Simulation summary

Task: estimate the DFT-r2SCAN result for VTiMn4O8 (P1, triclinic) (remark: another spin order may be lower).
Answer: total magnetic moment 0.99 μB/formula unit

Task: estimate the DFT-r2SCAN result for HfRb4O4 (P-42_1c, tetragonal).
Answer: total magnetic moment 0.00 μB/formula unit

Q: What does DFT-r2SCAN give for TcAgCsF6 (P-31c, trigonal)?
A: The total magnetic moment is 0.00 μB/formula unit.

Q: What does r2SCAN+U+rVV10 give for FePb2O2BrCl (Cm, monoclinic)?
A: The total magnetic moment is 0.00 μB/formula unit.